Computed values

crystal; symmetry; case; method; remark; result
Zr3NbC4; R-3m; -; DFT (r2SCAN); -; "plasma frequency 4.09 eV; rms Fermi velocity 5.62 ×10⁵ m/s; resistivity times mean free path 17.2 ×10⁻¹⁶ Ω m²; lowest plasma frequency 3.84 eV; highest plasma frequency 4.21 eV; resistivity times mean free path along best axis 16.3 ×10⁻¹⁶ Ω m²"
SrLaNiRuO6; Pc; -; r²SCAN+U; -; elastic constant (C46) 1.8 GPa
Pd7Ge2Te; I4/mmm; -; DFT (r2SCAN); -; states at the Fermi level 0.33 per eV per atom
ZrSnS2Se2; -; isolated sheet, +0.5% in-plane biaxial strain; DFT (PBEsol); -; "density of states within about 0.2 eV of the Fermi level 0.157 states/eV per atom; energy relative to the unstrained cell 0.401 meV/atom; mean in-plane stress, positive in tension 0.366 N/m"
PtNi7; P-6m2; +1.5% axial strain in the [11-20] direction; SevenNet-0 (machine-learned potential); -; "energy relative to the unstrained cell 1.447 meV/atom; uniaxial stress, positive in tension 2.607 GPa"
ZnSn2O5; Cmcm; -; r²SCAN + SOC; -; "undoped Seebeck coefficient (a, 900 K) -922 μV/K; undoped Seebeck coefficient (b, 900 K) -882 μV/K; undoped Seebeck coefficient (c, 900 K) -194 μV/K"
CaLa4N4; I4/m; -; DFT (r2SCAN); -; "field gradient Vzz (Ca) 6.17 ×10²¹ V/m²; field gradient's asymmetry (Ca) 0.00; quadrupole coupling size (Ca) 6.08 MHz; highest NQR line (Ca) 1.30 MHz; field gradient Vzz (La) 14.5 ×10²¹ V/m²; field gradient's asymmetry (La) 0.01"
ScHfW4; F-43m; -; hybrid DFT (HSE06); -; calculated band gap 0.00 eV
VFeNi2; P4/mmm; -; r²SCAN + SOC; -; "orbital moments (spins along c, V) -0.022 μB; orbital moments (spins along a, V) -0.010 μB; orbital moments (spins along a, Ni) 0.014 μB"
BaMg5Bi4; P-3m1; -; r²SCAN+rVV10; -; volume 30.6 Å³ per atom
Ag2ZnNiF6; P-1; -; r²SCAN+U; -; "electron density of states mass 0.45 m_e; effective density of conduction states at 300 K 7.6e+18 per cm³; distance to the next conduction band of its spin 1.96 eV; hole mass 9.5 m_e; hole density of states mass 17 m_e; effective density of valence states at 300 K 1.8e+21 per cm³"
Nb2RuAl3; P63/mmc; -; DFT (PBEsol); -; bulk modulus 178 GPa
K2TcBr5Cl; I4mm; -; r²SCAN+rVV10; -; "energy above hull 8 meV/atom; cohesive energy 3.25 eV/atom; density 3.82 g/cm³"
Cs2NaPmCl6; Fm-3m; -; r²SCAN+rVV10; 4f levels left out; "energy above hull 0.0 meV/atom; density 3.43 g/cm³"
NbCo2Zn; P4/mmm; -; DFT (r2SCAN); -; formation energy -0.07 eV per atom
TaNb3Se6; P6322; -; DFT (r2SCAN); -; "energy above hull 42 meV/atom; cohesive energy 5.20 eV/atom; density 7.42 g/cm³; formation energy with spin-orbit coupling -0.957 eV/atom"
LiMo3O8; C2/m; -; r²SCAN+U shifted to the HSE06 gap; -; "calculated onset above band gap 0.35 eV; onset of direct absorption at 10 per μm 2.71 eV; direct absorption at 589 nm 0.00 per μm; efficiency of an ideal solar cell 0.5 μm thick by direct absorption 9.4 %"
GdPtP; P-6m2; -; DFT (r2SCAN); -; "magnetisation 1.45 T; spin polarisation at Fermi level 16 %"
ZrMoGa3; Cc; no spin; DFT (r2SCAN); -; "density 8.08 g/cm³; cohesive energy 4.30 eV/atom; states at Fermi level 0.513 per eV per atom"
Na3In2GaO6; C2/m; fixed Ag3In2GaO6 cell; DFT (PBEsol); without LO-TO splitting; highest zone-center phonon frequency 601 cm⁻¹
Ti4FeNi; P4/mmm; -; HSE12; -; bulk modulus 163 GPa
Chevrel-phase Mo3Se4; -; (11-20)-oriented surface, terminated by Se over Se; DFT (r2SCAN); -; tensile surface stress averaged over directions 0.1 N/m
Na2Tl3GaBr6; C2/m; -; r²SCAN+rVV10; -; "quadrupole coupling size (Ga) 4.29 MHz; highest NQR line (Ga) 2.15 MHz"
ScPd; Cmcm; -; DFT (r2SCAN); -; "reflectance (450 nm) 42 %; reflectance (550 nm) 51 %; reflectance (633 nm) 55 %; reflectance (650 nm) 56 %"